* Ge2 Pd1 Sr1 Zn1 in I$\bar{4}$m2, tetragonal: r2SCAN dip position in the reflection spectrum 720 nm, reflectance at the dip 34 %
* Ag2 Ga1 Pd1 Y4 in R$\bar{3}$m, rhombohedral: r2SCAN R at λ = 450 nm 41 %, R at λ = 550 nm 39 %, R at λ = 633 nm 46 %, R at λ = 650 nm 47 %
* In2 La4 Ru1 in P2$_1$/m, monoclinic: r2SCAN resistivity × MFP, worst axis 55.0 ×10⁻¹⁶ Ω m²
* TeSe3O in P1: MACE-MPA-0 (machine-learned potential) enthalpy of formation -0.28 eV per atom